PbTaSe2 (P-6m2, #187)
functional: PBEsol
volume of the unit cell (4 atoms): 94.65 Å³
volume per atom: 23.66 Å³

InPd2Ba5 (I4/mcm, #140)
functional: r2SCAN
cell volume: 1233 Å³
number of formula units Z: 4

InTe (P6_3/mmc, #194)
functional: r2SCAN
cell volume (4 atoms): 122.5 Å³

BiMg3PAs2 (P-6m2, #187)
functional: LDA
unit-cell volume: 198.0 Å³
number of formula units Z: 1
volume per atom: 28.29 Å³